DFT results

At the r2SCAN level, orthorhombic H2SnTi3 (space group Ama2) shows a plasma frequency ωp of 2.79 eV, a r.m.s. Fermi speed of 2.60 ×10⁵ m/s, a ρ·λ of 17.7 ×10⁻¹⁶ Ω m², a minimum plasma energy ħω_p of 2.69 eV, a maximum Drude plasma frequency of 2.87 eV and a ρ × λ (best axis) of 17.1 ×10⁻¹⁶ Ω m².
According to r2SCAN, orthorhombic BaO5PuRb2 (space group Immm) has a mean atomic volume of 19.2 Å^3/atom.
According to r2SCAN, interstitial oxygen at the interface of GaAs grown on (001)-oriented germanium (0.78 x 10^14 cm^-2) (remark: a nearly equal site gives another shift) has an E_seg (from bulk Ge) of -0.07 eV, an interface segregation energy with respect to a bulk-like site in GaAs of -0.55 eV and a change in the band offsets of GaAs relative to Ge of 0.03 eV.
According to r2SCAN with HSE06 band edges, O vacancy in Bi2MgO4 (space group C2/m) (site 4i at 0.38 0 0.55, in the growth that favours it most) (remark: further charges may be stable) has a ΔEf(q = +2) with the Fermi energy at the VBM of -3.12 eV and a ΔEf(q = 0) with the Fermi energy at the VBM of 1.91 eV.
At the r2SCAN level, orthorhombic CdCrMnS4 (space group Imma) shows a ⟨V_Bader⟩(Cd) of 20.1 Å³, a ⟨V_Bader⟩(Mn) of 10.4 Å³, a ⟨V_Bader⟩(Cr) of 9.9 Å³ and a ⟨V_Bader⟩(S) of 24.5 Å³.
According to r2SCAN+U, perovskite ErMnO3 has a ⟨V_Bader⟩(Er) of 12.2 Å³, a ⟨V_Bader⟩(Mn) of 7.6 Å³ and a ⟨V_Bader⟩(O) of 11.9 Å³.
At the r2SCAN+rVV10 shifted to the HSE06 gap level, orthorhombic Rb2Se2Zn (space group Ibam) shows an optical absorption edge at 1 μm⁻¹ (direct transitions only) of 3.24 eV, a computed absorption onset relative to the band gap of 0.07 eV, an optical absorption edge at 10 μm⁻¹ (direct transitions only) of 4.10 eV, a 589 nm absorption coefficient due to k-conserving transitions of 0.00 per μm and an ideal solar cell efficiency for a 0.5 μm thick absorber with direct absorption only of 2.5 %.
According to r2SCAN, monoclinic O7SeTeZn2 (space group P2_1) has a Zn 3d orbital occupancy per atom of 9.9, a DOS-weighted average of E − E_VBM over occupied Zn 3d states of -3.87 eV, a Te 5s orbital occupancy per atom of 1.4, a DOS-weighted average of E − E_VBM over occupied Te 5s states of -7.65 eV, a Te 5p orbital occupancy per atom of 1.9 and a DOS-weighted average of E − E_VBM over occupied Te 5p states of -3.74 eV.
According to r2SCAN, orthorhombic Ga3Rh4Y2 (space group Cmce) has a Fermi-level density of states of 0.33 per eV per atom.
At the r2SCAN+SOC level, monoclinic Al2As4BGa (space group Pm) shows a mean atomic volume of 20.4 Å^3/atom.
At the r2SCAN + SOC level, conduction electrons in monoclinic Al4O15Sr6Y2 (space group C2) shows a maximum power factor per unit relaxation time (PF/τ) at 300 K of 2.7 ×10¹⁰ W/(m K² s), a maximum power factor per unit relaxation time (PF/τ) at 600 K of 7.5 ×10¹⁰ W/(m K² s) and a maximum power factor per unit relaxation time (PF/τ) at 900 K of 13 ×10¹⁰ W/(m K² s).
At the HSE06 level, trigonal La2LuO9Y3 (space group P3m1) shows a unit-cell parameter a of 3.731 Å, a cell length c of 17.80 Å, a density of 6.682 g cm⁻³, a mean nearest-neighbour (NN) spacing of 2.311 Å, a shortest O–X distance (X in the first shell) of 2.219 Å and a maximum distance from O to its first-shell neighbors of 3.169 Å.